compound  symmetry  system  theory  remark  result  experiment
Ir₂Mn  Cmmm, #65  +3.6% uniaxial deformation along [010], cell otherwise fixed  GGA-PBEsol  -  lowest optical phonon at the zone centre (negative if imaginary) 94.75 cm⁻¹  -
PbAc2I2  R-3m  -  r²SCAN+rVV10 shifted to the HSE06 gap  -  refractive index at long wavelengths 3.23; electronic permittivity 10.5; refractive index at 589 nm 3.28; birefringence at long wavelengths 0.662; birefringence at 589 nm 0.889; onset of direct absorption at 1 per μm 0.87 eV  -
LuTaO4  P21/c  -  r²SCAN  elastically unstable  elastic constant (C44) 89.9 GPa; elastic constant (C55) 74.6 GPa; elastic constant (C66) -5.0 GPa; elastic constant (C15) 33.1 GPa; elastic constant (C25) 35.5 GPa; elastic constant (C35) 9.1 GPa  -
3R-WSe₂  -  -  r²SCAN+rVV10  -  energy above hull 0.0 meV/atom; cohesive energy 5.21 eV/atom; density 9.13 g/cm³; formation energy with spin-orbit coupling -0.587 eV/atom  WSe2 (P63/mmc): cohesive energy = 5.13 eV per atom (heats of formation), formation enthalpy = -190.2 kJ/mol (298.15 K, third-law evaluation of vapour pressures at 1173-1423 K, uncertainty 10 kJ/mol, Knudsen effusion); WSe2 (hexagonal, P63/mmc): density = 9 g/cm³
HfAu₂CaO₄  C2/c, #15  -  HSE  -  calculated least direct gap 3.48 eV; calculated band gap with spin-orbit coupling 3.19 eV  -
NaMg4(AsO4)3  I-42d  -  r²SCAN  without LO-TO splitting  highest zone-center phonon 881 cm-1  -
RhV  Cmmm, #65  -  vdW-DF  -  lowest optical phonon at the zone centre (negative if imaginary) 121.3 cm⁻¹  -
KPtUS3  Cmcm  -  r²SCAN  -  mean Bader basin volume (K) 20.9 Å³; mean Bader basin volume (Pt) 21.2 Å³; mean Bader basin volume (U) 18.5 Å³; mean Bader basin volume (S) 27.1 Å³  -
Pt₂CoK₂S₄  C2/m, #12  -  r²SCAN  -  distance to the next valence band of its spin 0.34 eV  -
Ag₂FeLa₈  C2/m, #12  -  r²SCAN  -  density 6.69 g/cm³  -
ordered Hf₀.₅Ti₀.₅Al  P4/mmm, #123  sheared by +3% between the [001] and [110] axes  r²SCAN  -  lowest optical phonon at the zone centre (negative if imaginary) 212.9 cm⁻¹  -
SiAsTe₃  R3̄, #148  neutral tellurium vacancy, tellurium chemical potential at its upper limit  r²SCAN+rVV10  -  unrelaxed formation energy 2.23 eV; change of net moment 0.0 μB  -